Within r2SCAN, cubic Ti3ScO6 (Ia-3) is found to have an atomic volume of 11.0 A^3/atom.

Within r2SCAN, a substitutionally disordered alloy of Cu2MgSiSe2S2 (Pmn2_1) is found to have an atomic volume of 20.2 A^3/atom.